DFT results

We ran r2SCAN meta-GGA on Ca2Y2Pd3 (No. 166) and found that its convex hull distance ΔE_hull is 55 meV per atom, its cohesive energy Ec is 4.23 eV per atom, its density of states at the Fermi level is 0.81 per eV per atom, its bare electronic specific heat coefficient γ is 13.37 mJ/(mol K²) and its volumetric mass density is 5.61 g/cm3.
We ran r2SCAN meta-GGA on Co2GaGe (No. 123) and found that its convex hull distance ΔE_hull is 90 meV per atom, its cohesive energy Ec is 4.10 eV per atom, its density of states at the Fermi level is 0.30 per eV per atom, its bare electronic specific heat coefficient γ is 2.84 mJ/(mol K²) and its volumetric mass density is 9.14 g/cm3.
We ran r2SCAN meta-GGA on Cu2Sn3 (No. 194) and found that its convex hull distance ΔE_hull is 72 meV per atom, its cohesive energy Ec is 3.44 eV per atom, its density of states at the Fermi level is 0.39 per eV per atom, its bare electronic specific heat coefficient γ is 4.60 mJ/(mol K²), its volumetric mass density is 7.77 g/cm3 and its SOC-corrected formation energy is 0.076 eV per atom.
We ran r2SCAN meta-GGA on Y4GeSi3 (Pmm2) and found that its convex hull distance ΔE_hull is 5 meV per atom, its cohesive energy Ec is 5.21 eV per atom, its density of states at the Fermi level is 0.46 per eV per atom, its bare electronic specific heat coefficient γ is 8.72 mJ/(mol K²) and its volumetric mass density is 4.84 g/cm3.
We ran r2SCAN meta-GGA on Nb3Ru3Ir2 (No. 47) and found that its convex hull distance ΔE_hull is 41 meV per atom, its cohesive energy Ec is 6.96 eV per atom, its density of states at the Fermi level is 0.61 per eV per atom, its bare electronic specific heat coefficient γ is 11.44 mJ/(mol K²), its volumetric mass density is 13.11 g/cm3 and its SOC-corrected formation energy is -0.406 eV per atom.
We ran r2SCAN meta-GGA on La7Ni2Te2 (No. 44) and found that its convex hull distance ΔE_hull is 59 meV per atom, its cohesive energy Ec is 4.49 eV per atom, its density of states at the Fermi level is 0.84 per eV per atom, its bare electronic specific heat coefficient γ is 21.9 mJ/(mol K²), its volumetric mass density is 6.53 g/cm3 and its SOC-corrected formation energy is -0.729 eV per atom.
When Ni2FeAl (I4/mmm) is calculated with r2SCAN meta-GGA, the convex hull distance ΔE_hull is 48 meV per atom, the cohesive energy Ec is 4.74 eV per atom, the density of states at the Fermi level is 1.02 per eV per atom, the bare electronic specific heat coefficient γ is 9.64 mJ/(mol K²) and the volumetric mass density is 7.16 g/cm3.
When Hf2BiAs (No. 160) is calculated with r2SCAN meta-GGA, the convex hull distance ΔE_hull is 51 meV per atom, the cohesive energy Ec is 5.15 eV per atom, the density of states at the Fermi level is 0.07 per eV per atom, the bare electronic specific heat coefficient γ is 0.68 mJ/(mol K²), the volumetric mass density is 11.86 g/cm3 and the SOC-corrected formation energy is -0.666 eV per atom.
We ran r2SCAN meta-GGA on LaY3Mg4 (P4/mmm) and found that its convex hull distance ΔE_hull is 6 meV per atom, its cohesive energy Ec is 3.00 eV per atom, its density of states at the Fermi level is 0.96 per eV per atom, its bare electronic specific heat coefficient γ is 18.16 mJ/(mol K²) and its volumetric mass density is 3.65 g/cm3.
When Co3Sn2 (R-3m) is calculated with r2SCAN meta-GGA, the convex hull distance ΔE_hull is 111 meV per atom, the cohesive energy Ec is 4.03 eV per atom, the density of states at the Fermi level is 0.45 per eV per atom, the bare electronic specific heat coefficient γ is 5.35 mJ/(mol K²), the volumetric mass density is 8.73 g/cm3 and the SOC-corrected formation energy is 0.112 eV per atom. Measurements on Co3Sn2 (NiAs type, P63/mmc) find a formation enthalpy of -56.4 kJ/mol (298 K).
We ran r2SCAN meta-GGA on Mg14ZnGa (No. 187) and found that its convex hull distance ΔE_hull is 36 meV per atom, its cohesive energy Ec is 1.78 eV per atom, its density of states at the Fermi level is 0.36 per eV per atom, its bare electronic specific heat coefficient γ is 13.6 mJ/(mol K²) and its volumetric mass density is 2.32 g/cm3.
When Co2As (No. 225) is calculated with r2SCAN meta-GGA, the convex hull distance ΔE_hull is 156 meV per atom, the cohesive energy Ec is 4.09 eV per atom, the density of states at the Fermi level is 0.51 per eV per atom, the bare electronic specific heat coefficient γ is 3.60 mJ/(mol K²) and the volumetric mass density is 8.47 g/cm3. In experiments on Co2As (phase not stated), the density is 8.28 g/cm³.